| Crystal | Space group | Functional | Result |
|---|---|---|---|
| Ge3SnSe2Te2 | P4mm | mBEEF | conventional cell volume 209.6 Å³; number of formula units Z 1 |
| hexagonal ReNbSi | P-62m, No. 189 | PBEsol | conventional cell volume (Z = 3) 132.0 Å³ |
| Y2SeSCl2 | Pmm2 | r2SCAN+D3(BJ) | volume of the unit cell 165.5 Å³; number of atoms in the cell 6 |
| Cd3Al2O6 | R3m | r2SCAN | conventional cell volume (hexagonal axes, Z = 3) 409.9 Å³; volume per atom 12.42 Å³ |
| monoclinic SnGeSi2O8 | C2, No. 5 | PBE | cell volume V 389.6 Å³; number of formula units Z 2 |
| trigonal TiCdTeO6 | P312, No. 149 | LDA | conventional cell volume 105.8 Å³; number of formula units Z 1 |
| HfNb3Si4 | Pm | PBEsol | volume of the unit cell 124.0 Å³; number of formula units Z 1; volume per atom 15.50 Å³ |
| monoclinic Y11W12O48B | Cm, No. 8 | r2SCAN+U | volume of the unit cell 1835 Å³; number of formula units Z 2; volume per atom 12.74 Å³ |
| tetragonal Fr3GeF7 | P4/mbm, No. 127 | r2SCAN | unit-cell volume (Z = 2) 464.0 Å³ |
| Nb | Fd-3m | OFR2 | volume of the unit cell (24 atoms) 441.3 Å³; volume per atom 18.39 Å³ |
| rhombohedral MnIn3Mg2S8 | R-3m, No. 166 | MS2 | cell volume (hexagonal axes, Z = 3) 906.6 Å³; volume per atom 21.59 Å³ |
| tetragonal ZnNb3Hf | I4mm, No. 107 | r2SCAN | unit cell volume (Z = 2) 180.1 Å³ |
| YCoIrB2 | F222 | PBE | volume of the unit cell 538.0 Å³; number of atoms in the cell 40 |
| trigonal HgAs2O6 | P-31m, No. 162 | r2SCAN | unit cell volume 104.0 Å³; number of atoms in the cell 9; volume per atom 11.56 Å³ |
| MgZn3Se4 | C2/m | HSE06 | unit cell volume 313.5 Å³; number of formula units Z 2 |
| tetragonal Ag2BaSiSe4 | I-42m, No. 121 | r2SCAN+rVV10 | cell volume 411.2 Å³; number of formula units Z 2; volume per atom 25.70 Å³ |
| GaB4P4Sb | I-4 | PET-OMAD-S (machine-learned potential) | cell volume V (20 atoms) 281.1 Å³ |
| rhombohedral Ta3Sr3BaNaO12 | R-3m, No. 166 | r2SCAN | unit-cell volume (hexagonal axes) 816.1 Å³; number of formula units Z 3; volume per atom 13.60 Å³ |
| trigonal Bi8Se3S | P3m1, No. 156 | rVV10 | conventional cell volume 385.7 Å³; number of formula units Z 1 |
| RbCr2F7 | P2/m | PBE+U | unit-cell volume (Z = 1) 169.4 Å³ |
| hexagonal CuAgCa2P2 | P-6m2, No. 187 | PBEsol+D3 | unit-cell volume 111.5 Å³; number of formula units Z 1; volume per atom 18.59 Å³ |
| trigonal Zn2SeCl2 | P-3m1, No. 164 | LDA | unit-cell volume (Z = 1) 96.34 Å³ |
| rhombohedral Re3Ta2 | R-3m, No. 166 | PBE+rVV10L | volume of the unit cell (hexagonal axes, 15 atoms) 240.7 Å³ |
| tetragonal calcium acetylide (CaC2) | I4/mmm, No. 139 | r2SCAN+rVV10 | volume of the conventional unit cell 94.32 Å³; number of atoms in the cell 6 |